Calculated properties

formula  space group  case  functional  remark  Seebeck coefficient at 900 K (doping 1e+18 per cm³) [μV/K]  Seebeck coefficient at 900 K (doping 1e+19 per cm³) [μV/K]  Seebeck coefficient at 900 K (doping 1e+20 per cm³) [μV/K]  Seebeck coefficient at 900 K (doping 1e+21 per cm³) [μV/K]
monoclinic Ba2GeS4  P21/m  mobile electrons  r²SCAN with spin–orbit coupling  -  -683  -485  -289  -116
LaRhTeO6  P-31c  holes  HSE06 with spin–orbit coupling  The holes are so heavy that they may hop rather than move in bands, which the calculation assumes  890  691  493  294